Simulation summary

When C10HgMn2O10 (space group P-1) (pressure: 1.5 GPa) is calculated with sX-LDA, the calculated minimum direct band gap is 3.380 eV.

We ran LC-ωPBE on LaBi4AgS8 (space group R3m) and found that its calculated minimum direct band gap is 6.348 eV.

When BaLu2Se4 (space group Fd-3m) is calculated with r²SCAN+D3(BJ)-ATM, the calculated minimum direct band gap is 2.772 eV.

When Nb2Co2GaSb (space group I-42d) is calculated with LDA, the calculated minimum direct band gap is 0.732 eV.

We ran PBEsol on Ca2STe (space group R3m) and found that its calculated minimum direct band gap is 2.284 eV.

We ran HSE06+D3(BJ) on antimony(III) sulfide (space group P21/c) ((010)-plane biaxial strain: +1.6%) and found that its calculated minimum direct band gap is 2.437 eV. Measurements on unstrained Sb2S3 (Pnma) find a smallest direct gap of 1.72 eV (single crystal, optical absorption).

When Na2SiS3 (space group Cmc21) is calculated with DD-r²SCANH, the calculated minimum direct band gap is 5.430 eV.

We ran ωB97X on SrCaI4 (space group Cmmm) and found that its calculated minimum direct band gap is 8.944 eV.

We ran evGW0@PBEsol on LiTaPtZn (space group F-43m) and found that its calculated minimum direct band gap is 1.713 eV.

We ran rVV10 on KZnCl3 (space group Cmc21) and found that its calculated minimum direct band gap is 3.639 eV.

When RbZn2Cl5 (space group C2) is calculated with M05-2X, the calculated minimum direct band gap is 8.351 eV.

When NaIrTe2 (space group P63/mmc) (+1.5% (0001) biaxial strain, out-of-plane dimension fixed) is calculated with MS1, the calculated minimum direct band gap is 0.694 eV.